formula & symmetry & method & result \\
\hline
NdBi2O4Cl & P4/mmm & r²SCAN & Nd RMS displacement per axis at 298 K 0.078 Å; Bi RMS displacement per axis at 298 K 0.079 Å; O RMS displacement per axis at 298 K 0.087 Å; Cl RMS displacement per axis at 298 K 0.142 Å \\
Mn2InCr3Se8 & R-3m & r²SCAN & Mn RMS displacement per axis at 298 K 0.100 Å; In RMS displacement per axis at 298 K 0.106 Å; Cr RMS displacement per axis at 298 K 0.086 Å; Se RMS displacement per axis at 298 K 0.092 Å \\
dehydrated K-natrolite (K2Al2Si3O10) & - & r²SCAN & K RMS displacement per axis at 298 K 0.203 Å; Al RMS displacement per axis at 298 K 0.093 Å; Si RMS displacement per axis at 298 K 0.091 Å; O RMS displacement per axis at 298 K 0.124 Å \\
In2(N2H6)F8·2H2O & P-1 & r2SCAN+rVV10 & N RMS displacement per axis at 298 K 0.119 Å; H RMS displacement per axis at 298 K 0.172 Å; In RMS displacement per axis at 298 K 0.093 Å; O RMS displacement per axis at 298 K 0.126 Å; F RMS displacement per axis at 298 K 0.142 Å \\